crystal  space group  theory  incompressibility [GPa]
Cd1 Hf1 N2  R-3m  DFT-r2SCAN  194
Ag8 Ti1  I4/mmm  SevenNet-0 (machine-learned potential)  94